Computed values

crystal, symmetry, system, functional, remark, result
InSbS3, Pnma, S on In's site, r2SCAN+rVV10 with HSE06 band edges, -, "ZPL position for hole capture by a center of charge 0 1.40 eV; d_FC (hole capture, initial charge state 0) 0.77 eV; average phonon energy for hole capture in charge state 0 15 meV; lower limit of the Huang-Rhys parameter for hole capture at q = 0 50.0; classical hole capture barrier (q = 0) 0.13 eV; emission peak energy for radiative hole capture in charge state 0 0.63 eV"
ZnP2S6, C2/c, sulfur antisite on the zinc site (S_Zn), r2SCAN with HSE06 band edges, further charges may be stable, "ZPL position for hole capture by a center of charge -1 1.84 eV; d_FC (hole capture, initial charge state -1) 0.94 eV; emission peak energy for radiative hole capture in charge state -1 0.91 eV; emission linewidth at room temperature for hole capture by the -1 charge state 0.54 eV"
wurtzite aluminum nitride, -, beryllium-on-aluminum substitution (Be_Al), HSE06, further charges may be stable, "ZPL position for electron capture by a center of charge 0 4.58 eV; Franck-Condon shift d_FC for capture of an electron by a center of charge 0 1.20 eV; mean phonon energy E_ph for capture of an electron by the 0 charge state 62 meV; lower-bound estimate of the Huang–Rhys parameter S for electron trapping in charge state 0 19.2; classical energy barrier to non-radiative electron capture by the defect in charge state 0 2.38 eV; free-to-bound emission peak (radiative electron capture, initial q = 0) 3.38 eV"
X2-Y2SiO5, C2/c, "Cl on O's site, site 8f at 0.09 0.5 0.14", r2SCAN with HSE06 band edges, -, "ZPL position for hole capture by a center of charge -1 4.32 eV; d_FC (hole capture, initial charge state -1) 1.55 eV; average phonon energy for hole capture in charge state -1 63 meV; lower limit of the Huang-Rhys parameter for hole capture at q = -1 24.5; classical hole capture barrier (q = -1) 1.24 eV; emission peak energy for radiative hole capture in charge state -1 2.77 eV"
BaSbO2Cl, Cmcm, iron-on-antimony substitution (Fe_Sb), r2SCAN with HSE06 band edges, -, "ZPL position for hole capture by a center of charge -1 2.20 eV; d_FC (hole capture, initial charge state -1) 1.15 eV; average phonon energy for hole capture in charge state -1 58 meV; lower limit of the Huang-Rhys parameter for hole capture at q = -1 19.7; classical hole capture barrier (q = -1) 0.24 eV; emission peak energy for radiative hole capture in charge state -1 1.05 eV"
wolframite-type scandium niobate, -, "oxygen vacancy (V_O), at (x, y, z) = (0.28, 0.39, 0.06), Wyckoff 4g", r2SCAN with HSE06 band edges, further charges may be stable, "ZPL position for hole capture by a center of charge +1 3.57 eV; d_FC (hole capture, initial charge state +1) 1.09 eV; average phonon energy for hole capture in charge state +1 60 meV; lower limit of the Huang-Rhys parameter for hole capture at q = +1 18.3; emission peak energy for radiative hole capture in charge state +1 2.48 eV"
ordered Mg0.5Cd0.5O, Cm, "nitrogen-on-oxygen substitution (N_O), position 2a, x/a = 0.31, y/b = 0, z/c = 0.46", r2SCAN with HSE06 band edges, -, "ZPL position for hole capture by a center of charge -1 2.11 eV; d_FC (hole capture, initial charge state -1) 0.52 eV; average phonon energy for hole capture in charge state -1 50 meV; lower limit of the Huang-Rhys parameter for hole capture at q = -1 10.5; classical hole capture barrier (q = -1) 1.20 eV; emission peak energy for radiative hole capture in charge state -1 1.59 eV"
Zn3(AsO4)2 (zinc arsenate), P21/c, "nitrogen-on-oxygen substitution (N_O), Wyck. 4e, frac. coords [0.18, 0.63, 0.75]", r2SCAN with HSE06 band edges, -, ZPL position for hole capture by a center of charge -1 2.50 eV
Na2PtH6, Fm-3m, platinum vacancy (V_Pt), r2SCAN with HSE06 band edges, -, "ZPL position for hole capture by a center of charge +1 3.41 eV; d_FC (hole capture, initial charge state +1) 1.05 eV; emission peak energy for radiative hole capture in charge state +1 2.36 eV"
CaInF5, C2/c, hydrogen interstitial defect (H_i), r2SCAN with HSE06 band edges, -, "ZPL position for hole capture by a center of charge 0 5.08 eV; d_FC (hole capture, initial charge state 0) 2.39 eV; average phonon energy for hole capture in charge state 0 52 meV; lower limit of the Huang-Rhys parameter for hole capture at q = 0 45.5; classical hole capture barrier (q = 0) 0.76 eV; emission peak energy for radiative hole capture in charge state 0 2.69 eV"
Mg3BiN, Pm-3m, oxygen-on-bismuth substitution (O_Bi), r2SCAN with HSE06 band edges, -, "ZPL position for hole capture by a center of charge 0 1.04 eV; d_FC (hole capture, initial charge state 0) 0.40 eV; average phonon energy for hole capture in charge state 0 39 meV; lower limit of the Huang-Rhys parameter for hole capture at q = 0 10.3; classical hole capture barrier (q = 0) 0.25 eV; emission peak energy for radiative hole capture in charge state 0 0.64 eV"
Cs2Te3, Cmc21, "iodine-on-tellurium substitution (I_Te), Wyckoff 8b, (x, y, z) = (0.25, 0.33, 0.85)", r2SCAN+rVV10 with HSE06 band edges, further charges may be stable, "ZPL position for hole capture by a center of charge 0 0.68 eV; d_FC (hole capture, initial charge state 0) 0.19 eV; average phonon energy for hole capture in charge state 0 8 meV; lower limit of the Huang-Rhys parameter for hole capture at q = 0 22.4; classical hole capture barrier (q = 0) 0.33 eV; emission peak energy for radiative hole capture in charge state 0 0.49 eV"
Bi2Ti4O11, C2/c, Sn on Bi's site, r2SCAN with HSE06 band edges, -, "ZPL position for hole capture by a center of charge -1 1.87 eV; d_FC (hole capture, initial charge state -1) 0.94 eV; average phonon energy for hole capture in charge state -1 48 meV; lower limit of the Huang-Rhys parameter for hole capture at q = -1 19.8; classical hole capture barrier (q = -1) 0.23 eV; emission peak energy for radiative hole capture in charge state -1 0.92 eV"
Y2ZnS4, Pnma, yttrium self-interstitial (Y_i), r2SCAN with HSE06 band edges, further charges may be stable, "ZPL position for hole capture by a center of charge +2 2.10 eV; d_FC (hole capture, initial charge state +2) 0.42 eV; average phonon energy for hole capture in charge state +2 31 meV; lower limit of the Huang-Rhys parameter for hole capture at q = +2 13.2; classical hole capture barrier (q = +2) 1.71 eV; emission peak energy for radiative hole capture in charge state +2 1.68 eV"
chalcopyrite silver thiogallate, -, nitrogen-on-sulfur substitution (N_S), r2SCAN with HSE06 band edges, -, "ZPL position for electron capture by a center of charge 0 1.54 eV; Franck-Condon shift d_FC for capture of an electron by a center of charge 0 0.17 eV; mean phonon energy E_ph for capture of an electron by the 0 charge state 42 meV; lower-bound estimate of the Huang–Rhys parameter S for electron trapping in charge state 0 4.2; classical energy barrier to non-radiative electron capture by the defect in charge state 0 2.67 eV; free-to-bound emission peak (radiative electron capture, initial q = 0) 1.37 eV"
C10H12CdN4O4, P-1, "fluorine-on-oxygen substitution (F_O), 2i site at (0.13, 0.29, 0.89)", r2SCAN+rVV10 with HSE06 band edges, -, "ZPL position for hole capture by a center of charge 0 3.08 eV; d_FC (hole capture, initial charge state 0) 2.39 eV"
Ga5As3S3, Pmm2, "arsenic vacancy (V_As), multiplicity 1, Wyckoff letter c, fractional position 0.5, 0, 0.26", r2SCAN with HSE06 band edges, further charges may be stable, ZPL position for electron capture by a center of charge +1 0.86 eV; Franck-Condon shift d_FC for capture of an electron by a center of charge +1 0.62 eV; mean phonon energy E_ph for capture of an electron by the +1 charge state 12 meV; lower-bound estimate of the Huang–Rhys parameter S for electron trapping in charge state +1 50.0; classical energy barrier to non-radiative electron capture by the defect in charge state +1 0.02 eV
β-Ga2O3, C2/m, "Ta on Ga's site, site 4i at 0.34 0 0.19", DD-RSH-CAM, further charges may be stable, "ZPL position for hole capture by a center of charge +1 4.69 eV; d_FC (hole capture, initial charge state +1) 1.16 eV; average phonon energy for hole capture in charge state +1 77 meV; lower limit of the Huang-Rhys parameter for hole capture at q = +1 15.0; classical hole capture barrier (q = +1) 2.70 eV; emission peak energy for radiative hole capture in charge state +1 3.53 eV"
CsKZrS3, C2/c, "sulfur vacancy (V_S), Wyck. 4e, frac. coords [0, 0.79, 0.25]", r2SCAN+rVV10 with HSE06 band edges, further charges may be stable, "ZPL position for hole capture by a center of charge +1 1.67 eV; d_FC (hole capture, initial charge state +1) 0.68 eV; average phonon energy for hole capture in charge state +1 29 meV; lower limit of the Huang-Rhys parameter for hole capture at q = +1 23.5; classical hole capture barrier (q = +1) 0.37 eV; emission peak energy for radiative hole capture in charge state +1 1.00 eV"
calcium ferrite-type strontium indate, -, "magnesium-on-indium substitution (Mg_In), multiplicity 4, Wyckoff letter c, fractional position 0.07, 0.25, 0.39", r2SCAN with HSE06 band edges, -, "ZPL position for electron capture by a center of charge 0 2.39 eV; Franck-Condon shift d_FC for capture of an electron by a center of charge 0 1.21 eV; mean phonon energy E_ph for capture of an electron by the 0 charge state 52 meV; lower-bound estimate of the Huang–Rhys parameter S for electron trapping in charge state 0 23.1; classical energy barrier to non-radiative electron capture by the defect in charge state 0 0.29 eV; free-to-bound emission peak (radiative electron capture, initial q = 0) 1.19 eV"
Hf2(CN2)N2, P-3m1, hafnium vacancy (V_Hf), r2SCAN with HSE06 band edges, -, ZPL position for electron capture by a center of charge +2 1.80 eV; Franck-Condon shift d_FC for capture of an electron by a center of charge +2 1.13 eV; mean phonon energy E_ph for capture of an electron by the +2 charge state 94 meV; classical energy barrier to non-radiative electron capture by the defect in charge state +2 0.10 eV
ordered CdSe0.25S0.75, Pmn21, selenium self-interstitial (Se_i), r2SCAN+rVV10 with HSE06 band edges, -, "ZPL position for electron capture by a center of charge +1 1.43 eV; Franck-Condon shift d_FC for capture of an electron by a center of charge +1 0.41 eV; free-to-bound emission peak (radiative electron capture, initial q = +1) 1.02 eV; spectral width of the emission at room temperature (e⁻ capture, initial q = +1) 0.35 eV"
ordered Hf0.5Zr0.5O2, P21, "oxygen vacancy (V_O), position 2a, x/a = 0.43, y/b = 0.14, z/c = 0.37", HSE06, further charges may be stable, "ZPL position for hole capture by a center of charge +1 3.66 eV; d_FC (hole capture, initial charge state +1) 1.11 eV; average phonon energy for hole capture in charge state +1 52 meV; lower limit of the Huang-Rhys parameter for hole capture at q = +1 21.4; classical hole capture barrier (q = +1) 1.46 eV; emission peak energy for radiative hole capture in charge state +1 2.55 eV"
chalcopyrite CuGaS2, I-42d, S vacancy, r2SCAN with HSE06 band edges, -, "ZPL position for hole capture by a center of charge -1 1.68 eV; d_FC (hole capture, initial charge state -1) 0.44 eV; average phonon energy for hole capture in charge state -1 16 meV; classical hole capture barrier (q = -1) 0.88 eV; emission peak energy for radiative hole capture in charge state -1 1.24 eV; emission linewidth at room temperature for hole capture by the -1 charge state 0.36 eV"